Calculated properties

formula, symmetry, theory, remark, result
MnPd4Cu3Ni, Fmm2, PBEsol, another spin order may be lower, net magnetic moment 4.62 μB per formula unit
ZrSn2, Fddd, r2SCAN, -, magnetic moment 0.00 μB per formula unit